Computed values

We ran DD-RSH-CAM on the H_O defect in rutile (TiO2) (remark: further charges may be stable) and found that its emission FWHM at room temperature for hole capture in charge state 0 is 0.76 eV.
When holes in alpha-Li3N is calculated with r2SCAN+SOC, the Seebeck coefficient at 600 K and a carrier concentration of 1e+18 cm⁻³ is 727 uV/K, the Seebeck coefficient at 600 K and a carrier concentration of 1e+19 cm⁻³ is 529 uV/K, the Seebeck coefficient at 600 K and a carrier concentration of 1e+20 cm⁻³ is 333 uV/K and the Seebeck coefficient at 600 K and a carrier concentration of 1e+21 cm⁻³ is 155 uV/K.
We ran r2SCAN+D4 on GaBCH3F3 (P-3m1) and found that its mass per unit volume is 1.99 g/cm^3 and its decomposition energy ΔEd (compound minus competing phases) is 96 meV atom⁻¹.
When the N_i^{0} defect in Y2Sc2GaN5 (yttrium scandium gallium nitride) (R3m) (30-atom cell, chemical potentials of the pure elements) is calculated with PBEsol, the defect formation enthalpy ΔHf is 2.02 eV.
When Al3AsSb2 (P63mc) is calculated with PBEsol, the min. optical phonon freq. at Γ (imag. as negative) is 32.61 1/cm, the mean phonon thermal conductivity κph at a temperature of 300 K is 22.98 W/(m K), the phonon thermal conductivity perpendicular to the c-axis at room temperature is 25.99 W/(m K), the lattice thermal conductivity κL along c at room temperature is 16.97 W/(m K) and the average lattice thermal conductivity of the isotopically pure crystal at room temperature is 23.28 W/(m K).
We ran r2SCAN on SiS2 (Pna21) and found that its min. optical phonon freq. at Γ (imag. as negative) is 95.18 1/cm, its ⟨ε∞⟩ is 4.959 and its zero-frequency electronic refractive index (directional average) is 2.227.
Measurements on Bi4Ti3O12 (phase not stated) find a refractive index of 2.59 (single crystal). We ran r2SCAN shifted to the HSE06 gap+SOC on orthorhombic Bi4Ti3O12 (Aea2) and found that its long-wavelength refractive index is 2.43, its ε∞ is 5.88, its index of refraction n for 589 nm light is 2.53, its birefringence Δn at long wavelengths is 0.068, its double refraction for 589 nm light is 0.082 and its constringence is 19.
We ran r2SCAN on Hf3VIn2C2 (hafnium vanadium indium carbide) (P3m1) and found that its shear modulus G is 98.3 GPa, its Young's modulus of elasticity is 236 GPa, its Poisson's ratio is 0.20, its mass per unit volume is 10.5 g/cm^3, its bulk modulus under hydrostatic loading is 130 GPa and its AU is 0.02.